DFT results

Calculations on BeMg2Se2Te in P3m1 with DFT-r2SCAN yield a unit cell volume of 150.9 Å³ and a number of formula units Z of 1.
With DFT-r2SCAN, we obtain for Li2PbMgS4 in Pmn21 a unit-cell volume (16 atoms) of 366.4 Å³.
With WC, we obtain for MgZnO2 in P-6m2 a unit cell volume (4 atoms) of 44.80 Å³ and a volume per atom of 11.20 Å³.
Calculations on TaNi2Si2 in I4/mmm with HSEsol yield a cell volume (Z = 2) of 123.5 Å³.